Computed values

Crystal  Functional  Remark  Vibrational entropy at 300 K [k_B per atom]  Zero-point energy [meV/atom]
amorphous Al65Si19La16 oxide  r²SCAN+rVV10  a learned potential made the glass  1.85  88.0
amorphous Hf0.82Al0.18O1.535N0.25  r²SCAN+rVV10  a learned potential made the glass  2.32  71.2
amorphous Ta67Bi21Al6W6 oxide  r²SCAN+rVV10  a learned potential made the glass  2.57  69.4
amorphous C48N22Si16H14 (density 2.307 g/cm³)  r²SCAN+rVV10  a learned potential made the glass  0.973  162
amorphous C57Si32H11 at 2.362 g/cm³  r²SCAN+rVV10  a learned potential made the glass  1.111  135
amorphous Si0.72Al0.28O0.989N0.581  r²SCAN+rVV10  a learned potential made the glass  1.47  104
amorphous Ge14Te50Se36 (at.%)  r²SCAN+rVV10  a learned potential made the glass; the alloy has partly unmixed  5.59  21.8
amorphous Ge41S59 (at.%)  r²SCAN+rVV10  a learned potential made the glass  3.84  39.2
amorphous Ge19Si22As29Se30 (at.%)  r²SCAN+rVV10  a learned potential made the glass  4.11  35.5
amorphous Ge23Sb37Te40 (at.%)  r²SCAN+rVV10  a learned potential made the glass  5.69  19.6
amorphous Fe64B28W8  r²SCAN  a learned potential made the glass  2.84  53.8
amorphous (Sc2O3)0.5(Ta2O5)0.5  r²SCAN+rVV10  a learned potential made the glass  2.26  71.2
amorphous P11Se62S27  r²SCAN+rVV10  a learned potential made the glass  4.70  33.3
amorphous (ZrO2)0.75(La2O3)0.25  r²SCAN+rVV10  a learned potential made the glass  2.63  60.4
amorphous Al38Zr24Ta21Nb17 oxide  r²SCAN+rVV10  a learned potential made the glass  2.04  77.7
amorphous Hf50Lu30La12Si8 oxide  r²SCAN+rVV10  a learned potential made the glass  2.59  65.7
amorphous (ZnO)0.485(In2O3)0.17(SnO2)0.303(Ga2O3)0.042  r²SCAN+rVV10  a learned potential made the glass  2.65  62.3
amorphous (SiO2)0.701(K2O)0.195(P2O5)0.104  r²SCAN+rVV10  a learned potential made the glass  2.20  92.8
amorphous Hf63Si27Ta10 oxide  r²SCAN+rVV10  a learned potential made the glass  2.25  77.8
amorphous C78H16Si6 at 2.163 g/cm³  r²SCAN+rVV10  a learned potential made the glass  0.738  178
amorphous (Bi2O3)0.542(Nb2O5)0.327(TiO2)0.131  r²SCAN+rVV10  a learned potential made the glass  2.96  59.9
amorphous Ge5Se63S32 (at.%)  r²SCAN+rVV10  a learned potential made the glass  4.85  30.8
amorphous Al0.52Si0.3Y0.18O1.348N0.201  r²SCAN+rVV10  a learned potential made the glass  1.76  91.0
amorphous (Al2O3)0.667(ZrO2)0.333  r²SCAN+rVV10  a learned potential made the glass  1.71  86.0